First-principles data

1. GaY3Te6 [Cmc2_1, No. 36], (110) facet: DFT-r2SCAN surface energy γ 0.4 J m⁻²
2. In2PdSc [Cmcm, No. 63], (001) facet, 7.3 Å thick film: MACE-MPA-0 (machine-learned potential) surface energy γ 1.0 J m⁻²
3. Ta2Zr3C2N2 [P-3m1, No. 164], (10-13) facet: DFT-r2SCAN surface energy γ 1.9 J m⁻²
4. Rh2SmGe2 [P4/nmm, No. 129], (103) facet: DFT-r2SCAN surface energy γ 1.3 J m⁻²
5. Rh5Al3Mn2Be2Se16 [P2/m, No. 10], (111) facet: DFT-r2SCAN (remark: may be polar) surface energy γ 0.8 J m⁻²
6. CoMnGe4 [I4/m, No. 87], (110) facet: DFT-r2SCAN surface energy γ 0.8 J m⁻²
7. C7H5LaO7S [P-1, No. 2], (010) facet, O-terminated, with 2 H beneath: r2SCAN+rVV10 surface energy γ 0.3 J m⁻²
8. NiNbAs [Pnma, No. 62], (210) facet, As-terminated, with Nb beneath: DFT-r2SCAN surface energy γ 1.5 J m⁻²
9. CsDyMo2O8 [P2/c], (100) surface, ending in half a plane of Cs over O: DFT-r2SCAN surface energy γ 0.2 J m⁻²
10. YSc5S6 [C2/m], (010) surface, 11.0 Å film: AM05 (remark: doubtful: it includes the strain energy of another functional's geometry) surface energy γ 1.1 J m⁻²
11. As2Te3 [P2_1/m, No. 11], (001) facet: r2SCAN+rVV10 surface energy γ 0.2 J m⁻²
12. ReNb2O3 [P4/mmm, No. 123], (001) facet: DFT-r2SCAN surface energy γ 1.6 J m⁻²
13. NiCoLaAs2 [I-4m2, No. 119], (001) facet: DFT-r2SCAN surface energy γ 1.0 J m⁻²
14. PtSbP [P2_13, No. 198], (100) facet: DFT-r2SCAN surface energy γ 1.1 J m⁻²
15. MoO2 [Pnma, No. 62], (111) facet: DFT-r2SCAN surface energy γ 1.2 J m⁻²
16. GaZn2LiSe4 [I-42m, No. 121], (102) facet: DFT-r2SCAN surface energy γ 0.5 J m⁻²
17. TlMnAs [P4/nmm, No. 129], (001) facet: DFT-r2SCAN surface energy γ 0.1 J m⁻²
18. ScMoGe [Pnma], (210) surface: DFT-r2SCAN surface energy γ 1.8 J m⁻²
19. CmPt2 [Fd-3m, No. 227], (100) facet, terminated by half a plane of Cm, with 2 Pt beneath: DFT-r2SCAN surface energy γ 1.5 J m⁻²
20. La4N2Se3 [C2/c], (100) surface, ending in half a plane of Se over Se and La: r2SCAN+rVV10 surface energy γ 0.8 J m⁻²
21. Ge4SeS3 [P-1], (001) surface, ending in 2 Ge over SeS: r2SCAN+rVV10 surface energy γ 0.2 J m⁻²
22. CdInSbTe [R3m], (11-20) surface, ending in CdInSbTe over CdInSbTe: r2SCAN+rVV10 surface energy γ 0.5 J m⁻²
23. sulvanite-type VCu3Te4, (111) facet: r2SCAN+rVV10 (remark: may be polar) surface energy γ 0.7 J m⁻²
24. In5Ba6N [R-3c, No. 167], (0001) facet, terminated by half a plane of In, with 3 Ba beneath: DFT-r2SCAN surface energy γ 0.7 J m⁻²
25. SrLaCuS3 [Pnma], (001) surface: DFT-r2SCAN surface energy γ 0.7 J m⁻²
26. MgCN2 [Cmcm], (001) surface: r2SCAN+rVV10 surface energy γ 1.6 J m⁻²
27. PtNa2Se2 [Cmc2_1, No. 36], (100) facet, 7.4 Å thick film: r2SCAN-L (remark: doubtful: it includes the strain energy of another functional's geometry) surface energy γ 0.7 J m⁻²
28. YHO [Pnma], (301) surface: DFT-r2SCAN surface energy γ 0.9 J m⁻²
29. Pd3CaO4 [Pm-3n, No. 223], (111) facet: DFT-r2SCAN surface energy γ 1.6 J m⁻²
30. Ti6CN2 [P4_2/mnm, No. 136], (111) facet: DFT-r2SCAN surface energy γ 2.8 J m⁻²
31. NaCl-type RaO, (110) facet, 16.0 Å thick film: N12-SX (remark: doubtful: it includes the strain energy of another functional's geometry) surface energy γ 0.6 J m⁻²
32. NiMnAs [P-62m, No. 189], (10-11) facet: DFT-r2SCAN surface energy γ 1.1 J m⁻²